Li3FeS4 (No. 121)
functional: GGA-PBE
maximum atomic magnetic moment μ_max: 0.71 μ_B
volume magnetization μ0M: 0.07 T
absolute spin polarisation at the Fermi level: 98 %
energy of the lowest non-ferromagnetic order relative to the ferromagnetic state: 3 meV per magnetic atom

Fe5Sb4 (No. 194)
functional: r²SCAN
maximum atomic magnetic moment μ_max: 2.83 μ_B
volume magnetization μ0M: 0.93 T
absolute spin polarisation at the Fermi level: 30 %
energy of the lowest non-ferromagnetic order relative to the ferromagnetic state: 5 meV per magnetic atom